First-principles data

Zr2Al [I4/mmm]
functional: PBEsol
cell volume: 120.6 Å³
number of atoms in the cell: 6

wurtzite GaAs [P63mc]
functional: PBEsol
cell volume (4 atoms): 90.55 Å³
volume per atom: 22.64 Å³

Cd3ZnS3Te [Pm]
functional: LDA
cell volume: 200.0 Å³
number of atoms in the cell: 8

C8H3F2MnO5 [P21/c]
functional: r²SCAN+rVV10
cell volume (76 atoms): 929.5 Å³
volume per atom: 12.23 Å³